Simulation summary

r2SCAN meta-GGA run on Zr11Rh4In9 (Cmmm) finished: E above hull = 28 meV atom⁻¹, E_coh = 5.02 eV atom⁻¹, DOS(E_F) = 0.47 per eV per atom, band-structure Sommerfeld coefficient γ_band = 26.6 mJ/(mol K²), D_calc = 8.16 g/cm3
r²SCAN+rVV10 run on Na2ThUSe4 (P2/m) finished: E above hull = 37 meV atom⁻¹, E_coh = 4.81 eV atom⁻¹, DOS(E_F) = 0.51 per eV per atom, band-structure Sommerfeld coefficient γ_band = 9.68 mJ/(mol K²), D_calc = 6.59 g/cm3, energy of formation including the spin-orbit interaction = -1.621 eV atom⁻¹